Na3HI2 (Cmcm) was studied in r2SCAN, where its unit cell volume equals 697.7 Å³ and its number of atoms in the cell equals 24.